| Formula | Symmetry | Functional | Result |
|---|---|---|---|
| CoGaAl2O6 | R3 | r²SCAN+U | volume of the unit cell (hexagonal axes, 30 atoms) 263.7 Å³ |
| YBe[BO3(OH)](OH) | P21/c | r²SCAN+rVV10 | volume of the unit cell 329.6 Å³; number of atoms in the cell 40 |
| Co<sub>2</sub>Ta<sub>2</sub>O<sub>6</sub>F | Fd-3m, No. 227 | PBE+U | volume of the unit cell 1028 Å³; number of atoms in the cell 88 |
| NbIr2Pt | P4/mmm | DFT-r2SCAN | volume of the unit cell 60.28 Å³; number of atoms in the cell 4 |